First-principles data

compound; symmetry; method; total ms (with SOC) [μB per formula unit]
CuHf₃Zn₈; No. 160; DFT-r2SCAN; 1.85